Computed values

GGA-PBE predicts that Cd2SSe (P-4m2) (-0.8% biaxial strain in the (001) plane) has an effective mass of electrons of 0.08 m_0.
GGA-PBEsol predicts that hexagonal NiTe has a room-temperature resistivity of 16.2 μΩ·cm.
r2SCAN+U predicts that Ba$_{3}$MnO$_{5}$ (I4/mcm) has a ΔH$_{f}$ of -2.64 eV atom⁻¹.
r²SCAN gives CuAl$_{2}$ (P4/mmm) (remark: doubtful) an average v$_{F}$ of 10.93 10⁵ m/s.
r2SCAN+rVV10 gives KIO4 (I41/a) a ρ of 3.84 g/cm³, a decomposition energy ΔE$_{d}$ (compound minus competing phases) of 79 meV/atom and an atomisation energy per atom of 3.10 eV atom⁻¹. Experiment gives KIO4 (I41/a) a density of 3.618 g/cm³ (tetragonal, 288 K).
PET-OMAD-S (machine-learned potential) gives Hg$_{2}$SeTe (R3m) a lowest q = 0 optical phonon frequency ν$_{opt}$ (minus sign if imaginary) of 14.99 1/cm.
GGA-PBEsol predicts that zinc-blende ZnSe (F-43m) has a lattice parameter along the a axis of 5.630 Å, a ρ of 5.371 g/cm³, an average nearest-neighbor distance of 2.438 Å, a shortest Zn–X distance (X in the first shell) of 2.438 Å and a largest Zn–ligand distance in the first coordination shell of 2.438 Å. As measured, it has a = 5.67 Å (zincblende, 300 K) and a density of 5.27 g/cm³ (zincblende).
r2SCAN+rVV10 gives Ba$_{2}$PdTe$_{4}$ (Immm) a cell volume per atom of 33.8 A^3/atom.